compound & symmetry & theory & lightness in the CIE L*a*b* color space & CIELAB red-green coordinate a* & yellowness (b*) & chroma C* \\
\hline
La$_6$RuIr$_2$Au & R3, rhombohedral & r2SCAN meta-GGA & 75 & -2 & 0.00 & 2 \\
NiPdSi$_2$ & P2$_1$/m, monoclinic & r2SCAN meta-GGA & 75 & 0.00 & -1 & 1 \\
Ag$_3$Zn$_4$ & P6$_3$/m, hexagonal & r2SCAN meta-GGA & 86 & 11 & 6 & 13 \\
Y$_3$MgCu$_4$ & R$\bar{3}$m, rhombohedral & r2SCAN meta-GGA & 76 & -5 & 16 & 17 \\
Sc$_2$TiIr$_5$B$_2$ & P4/mbm, tetragonal & r2SCAN meta-GGA & 76 & 0.00 & 0.00 & 0.00 \\
La$_2$Ni$_2$GeP & P$\bar{6}$m2, hexagonal & r2SCAN meta-GGA & 72 & 3 & 3 & 4 \\
WMnPd$_6$ & P4/mmm, tetragonal & r2SCAN meta-GGA & 84 & 0.00 & 1 & 1 \\
Sc4Ru3Rh & I4/mmm & r2SCAN meta-GGA & 70 & -4 & 1 & 4 \\
MgAu$_7$ & I4/mmm, tetragonal & r2SCAN meta-GGA & 86 & 11 & 22 & 25 \\
SrZnGa$_2$Ge & Imm2, orthorhombic & r2SCAN meta-GGA & 80 & -2 & -3 & 4 \\
TaV$_2$Rh & Ama2, orthorhombic & r2SCAN meta-GGA & 87 & -2 & 6 & 7 \\
MnCrN2 & P63/mmc & r2SCAN meta-GGA & 72 & 1 & -1 & 1 \\
Y$_4$ZnInAl$_2$ & R$\bar{3}$m, rhombohedral & r2SCAN meta-GGA & 81 & 2 & 0.00 & 2 \\
LuB$_2$C$_2$ & P4/mbm, tetragonal & r2SCAN meta-GGA & 63 & 13 & 15 & 20 \\
Y$_2$Au$_3$Al$_6$ & P$\bar{6}$2m, hexagonal & r2SCAN meta-GGA & 75 & -4 & -3 & 4 \\
La2Pd4CuSb3 & P-4m2 & r2SCAN meta-GGA & 74 & -4 & 6 & 7 \\
LaPS & Pnma, orthorhombic & r2SCAN meta-GGA & 63 & -1 & -2 & 2 \\
UAuGe & P6$_3$/mmc, hexagonal & r2SCAN meta-GGA & 76 & -1 & 5 & 5 \\
BaAgZnGe2 & I-4m2 & r2SCAN meta-GGA & 74 & -1 & -1 & 1 \\
Mg17Ga12 & I-43m & r2SCAN meta-GGA & 93 & 0.00 & -1 & 1 \\
LaY$_3$Sb$_4$ & Cmmm, orthorhombic & r²SCAN+rVV10 & 68 & 0.00 & 1 & 1 \\
Ba$_2$SbTe$_5$ & I4mm, tetragonal & r²SCAN+rVV10 & 66 & 2 & 7 & 8 \\
La$_3$Rh$_3$Ga & Cmcm, orthorhombic & r2SCAN meta-GGA & 77 & 0.00 & 1 & 1 \\
SrAgAu$_2$In & I$\bar{4}$m2, tetragonal & r2SCAN meta-GGA & 87 & 1 & 4 & 5 \\
NbMnCoRu & F$\bar{4}$3m, cubic & r2SCAN meta-GGA & 79 & 1 & -5 & 5 \\
Ti$_3$Pt$_2$Ga$_3$ & P$\bar{6}$2m, hexagonal & r2SCAN meta-GGA & 79 & 0.00 & 6 & 6 \\
La$_6$AgAl & I4/mmm, tetragonal & r2SCAN meta-GGA & 87 & -3 & 3 & 4 \\
Sr$_2$In$_3$Sn$_2$ & C2/m, monoclinic & r2SCAN meta-GGA & 84 & -1 & 3 & 4 \\
Ag4AuTe5 & I4/m, no. 87 & r²SCAN+rVV10 & 78 & 20 & 37 & 42 \\
CrCuAl$_2$ & P4/mmm, tetragonal & r2SCAN meta-GGA & 79 & 0.00 & 1 & 1 \\
V$_3$Sn & Pm$\bar{3}$n, cubic & r2SCAN meta-GGA & 79 & -2 & 2 & 3 \\
Hf$_3$Ru$_4$Sb & R$\bar{3}$m, rhombohedral & r2SCAN meta-GGA & 76 & 2 & -1 & 3 \\